DFT results

C20H24N2O6S2 [P-1] | r2SCAN + SOC | spin-splitting energy ΔE (VB) 0.00 meV | VB spin-splitting coefficient α 0.00 eV Å | conduction band spin-splitting energy 0.00 meV | spin-splitting coefficient α for conduction electrons 0.00 eV Å
C7H11ClN2O2S [P-1] | r2SCAN + SOC | spin-splitting energy ΔE (VB) 0.00 meV | VB spin-splitting coefficient α 0.00 eV Å | conduction band spin-splitting energy 0.00 meV | spin-splitting coefficient α for conduction electrons 0.00 eV Å
Ag3Br2Cl [P3m1] | r2SCAN + SOC | spin-splitting energy ΔE (VB) 13 meV | VB spin-splitting coefficient α 0.14 eV Å | conduction band spin-splitting energy 0.00 meV
Mg3Zr2TiN6 [C2/m] | r2SCAN + SOC | spin-splitting energy ΔE (VB) 0.00 meV | VB spin-splitting coefficient α 0.00 eV Å | conduction band spin-splitting energy 0.00 meV | spin-splitting coefficient α for conduction electrons 0.00 eV Å
C8H18N3OP [P-1] | r2SCAN + SOC | spin-splitting energy ΔE (VB) 0.00 meV | VB spin-splitting coefficient α 0.00 eV Å | conduction band spin-splitting energy 0.00 meV | spin-splitting coefficient α for conduction electrons 0.00 eV Å
ordered Ba1.5Ca0.5Si [Ibam] | r2SCAN + SOC | spin-splitting energy ΔE (VB) 0.00 meV | VB spin-splitting coefficient α 0.00 eV Å | conduction band spin-splitting energy 0.00 meV | spin-splitting coefficient α for conduction electrons 0.00 eV Å
C8HN4O2Rb [P2_1/c] | r2SCAN + SOC | spin-splitting energy ΔE (VB) 0.00 meV | VB spin-splitting coefficient α 0.00 eV Å | conduction band spin-splitting energy 0.00 meV | spin-splitting coefficient α for conduction electrons 0.00 eV Å
Sn3(BF4)F5 [P21/c] | r2SCAN + SOC | spin-splitting energy ΔE (VB) 0.00 meV | VB spin-splitting coefficient α 0.00 eV Å | conduction band spin-splitting energy 0.00 meV | spin-splitting coefficient α for conduction electrons 0.00 eV Å
SrGa4Se7 [Pmn2_1] | r2SCAN + SOC | spin-splitting energy ΔE (VB) 0.00 meV | VB spin-splitting coefficient α 0.07 eV Å | conduction band spin-splitting energy 0.00 meV | spin-splitting coefficient α for conduction electrons 0.05 eV Å
LaCdPO [R-3m] | r2SCAN + SOC | spin-splitting energy ΔE (VB) 0.00 meV | VB spin-splitting coefficient α 0.00 eV Å | conduction band spin-splitting energy 0.00 meV | spin-splitting coefficient α for conduction electrons 0.00 eV Å
Ca3BiO3Cl3 [Pnma] | r2SCAN + SOC | spin-splitting energy ΔE (VB) 0.00 meV | VB spin-splitting coefficient α 0.00 eV Å | conduction band spin-splitting energy 0.00 meV | spin-splitting coefficient α for conduction electrons 0.00 eV Å
Y12Si5S28 [P1] | r2SCAN + SOC | spin-splitting energy ΔE (VB) 5 meV | VB spin-splitting coefficient α 0.06 eV Å | conduction band spin-splitting energy 0.00 meV